Calculated properties

CaFeO3 [Pnma] by r2SCAN+U → unit cell volume (Z = 4) 214.2 Å³